DFT results

Compound; Symmetry; Theory; Result; observed
chromium vanadate (CrVO₄); I4₁md, no. 109; r2SCAN+U+rVV10; "density ρ 4.76 g/cc; energy above the convex hull of competing phases 30 meV/atom"; -
Rb₃Sb₂Br₉; P-3m1, no. 164; r²SCAN; E_f -1.3 eV atom⁻¹; -
ZnIn₂; Fm-3m, no. 225; r²SCAN; bulk modulus 50 GPa; -
cesium magnesium iodide (CsMgI₃); P6₃/mmc, no. 194; LDA; effective mass of electrons 0.56 mₑ; -
Ca2ZnGa3; P6/mmm; r2SCAN, from the optical spectrum; plasma frequency of the conduction electrons 5.13 eV; -
ThCr2Si2-type SmCo₂Si₂; -; r²SCAN; "density ρ 7.23 g/cc; energy above the convex hull of competing phases -85 meV/atom; electronic DOS g(EF) 0.47 per eV per atom"; -
(111) Sc₃PbO surface; Pm-3m, no. 221; r²SCAN; surface energy γ 0.8 J m-2; -
Ba2Pt; Pnma; LDA; volume per atom 40 Å³ per atom; -
Cs₃KCl₄; Pm-3m, no. 221; PET-OMAD-S (machine-learned potential); "Voigt–Reuss–Hill shear modulus 6.89 GPa; VRH-averaged elastic modulus E 17.66 GPa; highest Gamma-point phonon wavenumber of the calculated cell 120.9 cm-1; E_mix (ref. KCl and CsCl, both Fm-3m) 23.39 meV/atom; Poisson's ratio (Hill) 0.282; longitudinal acoustic velocity (polycrystalline average) 2.712 km s⁻¹"; -
LaY₂Si; P-3m1, no. 164; r²SCAN; calculated band gap Eg 0.0 eV; -
Be3ZnPo4; R3m; r²SCAN; calculated band gap Eg 1.4 eV; -
Mg₂ZnWN₄; Pmn2₁, no. 31; r²SCAN; volume per atom 13 Å³ per atom; -
beryllium telluride (BeTe); P6₃mc, no. 186; r²SCAN; "density ρ 5.01 g/cc; energy above the convex hull of competing phases -463 meV/atom; cohesive energy 3.50 eV atom⁻¹"; "BeTe (F-43m): cohesive energy 661 kJ/mol (heats of formation); BeTe (zincblende, F-43m): density 5.09 g/cm³ (calculated (X-ray) density)"
HfSiC₂; P3m1, no. 156; GGA-PBEsol; "lowest ω_opt(Γ) (< 0 if imaginary) 160.9 cm-1; mean electronic dielectric constant ε∞ 11.98; average κL at 300 K 41.64 W/m-K; in-plane (⊥ c) lattice thermal conductivity at 300 K 48.98 W/m-K; lattice thermal conductivity κL along c at 300 K 26.95 W/m-K; mean phonon thermal conductivity κph at 300 K, excluding phonon-isotope scattering 42.73 W/m-K"; -
TiMn₂Ni₃Sb₃; Imm2, no. 44; r²SCAN; magnetic moment 1.0 Bohr magnetons per atom; -
Hg(SCN)Cl; Pnma; HSE; calculated minimum direct band gap 3.55 eV; -